First-principles data

* intermetallic WMn$_2$Zn [Fm$\bar{3}$m]: PBEsol magnetic moment 1.91 μB/formula unit
* zinc titanium molybdenum nitride Zn$_4$TiMo$_6$N$_{12}$ [P312]: r²SCANh net moment 0.00 μB per formula unit
* lithium zinc silicide Li$_9$Zn$_2$Si$_4$ [R3m]: r²SCAN+rVV10 net magnetic moment 0.00 μB/formula unit
* NiGa2O4 [Imma]: r2SCAN (remark: other calculations of this phase find no net moment) magnetic moment 2.00 μB per formula unit
* magnesium tantalum nitride MgTaN$_2$ [I4$_1$/amd]: r2SCAN total magnetic moment per formula unit 0.00 μB
* Bi$_4$As$_3$Te [Pm]: r²SCAN+rVV10 total magnetic moment 0.00 μB per formula unit
* Fe3Sb2 [C2/m]: r²SCAN+rVV10 (remark: the magnetic order is undecided) total spin moment 7.89 μB per formula unit
* Th3N4 [I-43d]: r²SCAN+rVV10 net magnetic moment 0.00 μB/formula unit
* magnesium vanadium oxide MgVO$_3$ [R$\bar{3}$]: r²SCAN+rVV10 net moment 0.00 μB per formula unit
* intermetallic Mn$_2$CoIn [F$\bar{4}$3m]: LDA (remark: doubtful; another spin order may be lower) magnetic moment 1.93 μB/formula unit
* GaInTe$_2$I$_2$ [P3m1]: r²SCAN+rVV10 net magnetic moment 0.00 μB/formula unit
* PtZrS2 [P3m1]: r2SCAN magnetic moment 0.00 μB per formula unit
* ReNbS$_3$Se [P3m1]: rVV10 (remark: another spin order may be lower) net magnetic moment 0.74 μB per formula unit
* barium tin oxide BaSnO$_3$ [P6$_3$/mmc]: HSE06 magnetic moment per formula unit 0.00 μB
* iron cobalt silicide FeCoSi [Pnma]: r2SCAN net magnetic moment 3.43 μB/formula unit
* intermetallic MgMn [Pm$\bar{3}$m]: r2SCAN net magnetic moment 0.00 μB per formula unit